Simulation summary

With DFT-PBEsol, we obtain for Mg<sub>4</sub>Rh<sub>3</sub>Au (Im-3m) a mean coefficient of linear thermal expansion at room temperature of 12.56 ppm/°C, a Grüneisen constant γ at room temperature of 1.819, a heat capacity at constant pressure (300 K) of 188.16 J/(mol K) and a standard entropy at 298.15 K of 243.44 J/(mol K).

With DFT-PBEsol, we obtain for WRe (Pm-3m) a mean coefficient of linear thermal expansion at room temperature of 6.088 ppm/°C, a Grüneisen constant γ at room temperature of 2.420, a heat capacity at constant pressure (300 K) of 49.96 J/(mol K) and a standard entropy at 298.15 K of 77.72 J/(mol K).

With DFT-PBEsol, we obtain for CuAu-ordered Ga2SbAs (P-4m2) a mean coefficient of linear thermal expansion at room temperature of 6.640 ppm/°C, a Grüneisen constant γ at room temperature of 0.769, a heat capacity at constant pressure (300 K) of 94.72 J/(mol K) and a standard entropy at 298.15 K of 144.44 J/(mol K).

Calculations on carobbiite (potassium fluoride) (KF) with PET-OMAD-S (machine-learned potential) yield a mean coefficient of linear thermal expansion at room temperature of 38.22 ppm/°C, a Grüneisen constant γ at room temperature of 1.715, a heat capacity at constant pressure (300 K) of 50.20 J/(mol K) and a standard entropy at 298.15 K of 68.34 J/(mol K). Measurements on it find a linear thermal expansion coefficient of 31.4 10⁻⁶/K (cubic), a Grüneisen parameter of 1.52 (NaCl structure, from thermal data), a heat capacity of 48.98 J/(mol K) (298.15 K) and a standard entropy of 66.57 J/(mol K) (298 K).